First-principles data

Formula & Symmetry & Method & Remark & Result \\
\hline
orthorhombic aluminum orthoniobate (AlNbO4) & Pnc2 & MACE-MPA-0 (machine-learned potential) & - & volume of the conventional unit cell (Z = 2) 126.1 Å³ \\
tetragonal MnZnP & P4/nmm & r2SCAN+rVV10 & - & volume of the conventional unit cell (6 atoms) 84.00 Å³ \\
RuIrCu6Al8 & Cmmm & revPBE & - & volume of the conventional unit cell 437.9 Å³; number of atoms in the cell 32; volume per atom 13.69 Å³ \\
tetragonal EuSmB4C8 & P4/mmm & PBE+U & - & volume of the conventional unit cell 142.4 Å³; number of formula units Z 1 \\
tetragonal ZrTaAg & P4/nmm & PET-OMAD-S (machine-learned potential) & - & volume of the conventional unit cell (Z = 2) 111.9 Å³ \\
tetragonal Sc2RuAgC & P4/mmm & DFT-r2SCAN & - & volume of the conventional unit cell (Z = 1) 81.16 Å³ \\
tetragonal ScIn5O4 & P4/nmm & DFT-r2SCAN & - & volume of the conventional unit cell 787.2 Å³; number of formula units Z 4 \\
PuSi2 & I41/amd & DFT-PBEsol & not the ground state & volume of the conventional unit cell (12 atoms) 217.0 Å³ \\